First-principles data

[r2SCAN] Sc2FeIn (space group P4/mmm): E_above_hull = 83 meV/atom, cohesive energy of the solid = 4.08 eV per atom, total DOS at the Fermi energy = 0.64 per eV per atom, γ_bare = 6.04 mJ/(mol K²), density ρ = 5.56 g/cm^3
[r2SCAN] NiIr2Se4 (space group Fd-3m): E_above_hull = 26 meV/atom, cohesive energy of the solid = 4.49 eV per atom, total DOS at the Fermi energy = 0.52 per eV per atom, γ_bare = 8.61 mJ/(mol K²), density ρ = 9.48 g/cm^3, E_form (SOC) = -0.340 eV per atom
[r2SCAN] Ti4VN5 (space group C2/m): E_above_hull = 12 meV/atom, cohesive energy of the solid = 6.55 eV per atom, total DOS at the Fermi energy = 0.35 per eV per atom, γ_bare = 8.3 mJ/(mol K²), density ρ = 5.52 g/cm^3
[r2SCAN] YMn4Si2 (space group P42/mnm): E_above_hull = 0.0 meV/atom, cohesive energy of the solid = 4.25 eV per atom, total DOS at the Fermi energy = 0.49 per eV per atom, γ_bare = 8.12 mJ/(mol K²), density ρ = 5.41 g/cm^3